Simulation summary

At the r2SCAN+U level, Np2O2Cl4F [C2/m] shows a nearest neighbours (Np–O) of 1.88 Å, a nearest neighbours (Np–F) of 2.21 Å and a nearest neighbours (Np–Cl) of 2.69 Å. According to r2SCAN+rVV10, CsNbNiSe3 [P21/m] has a nearest neighbours (Ni–Se) of 2.35 Å, a nearest neighbours (Nb–Se) of 2.49 Å and a nearest neighbours (Cs–Se) of 3.47 Å. According to r²SCAN, ZnPtZr6 [I4/mmm] has a nearest neighbours (Zr–Pt) of 2.91 Å, a nearest neighbours (Zr–Zn) of 2.91 Å and a nearest neighbours (Zr–Zr) of 3.18 Å. According to r²SCAN, Ga10NiLa2 [I4/mmm] has a nearest neighbours (Ga–Ga) of 2.44 Å, a nearest neighbours (Ni–Ga) of 2.51 Å and a nearest neighbours (La–Ga) of 3.24 Å.